Calculations on a neutral Zn antisite on the Ag site in AgZn4 in C2/m (30-site supercell) with PBEsol yield a mean density of states in a window of roughly ±0.4 eV centred on EF of 0.303 states/eV per atom.
With PBEsol+SOC, we obtain for UCo3 in R-3m ((0001) in-plane biaxial strain of +4.5%, no out-of-plane cell relaxation) (remark: doubtful) a mean density of states in a window of roughly ±0.4 eV centred on EF of 1.897 states/eV per atom, a highest spin magnetic moment among all atomic sites of 1.378 μB and a largest magnitude of the atomic orbital moment μL of 0.850 μB.
Calculations on ordered Sn0.4Ge0.6 in R3m with optB88-vdW yield a mean density of states in a window of roughly ±0.4 eV centred on EF of 0.076 states/eV per atom.
Calculations on NbCuSn in Pnma with BEEF-vdW yield a mean density of states in a window of roughly ±0.4 eV centred on EF of 0.340 states/eV per atom.